## ZrTa3Cr8 (space group P-4m2)
PBEsol results
softest optical mode frequency at q = 0 (negative if unstable): 113.4 cm^-1

## Cd4SSe3 (space group R3m)
Stillinger-Weber (force field) results
softest optical mode frequency at q = 0 (negative if unstable): 51.66 cm^-1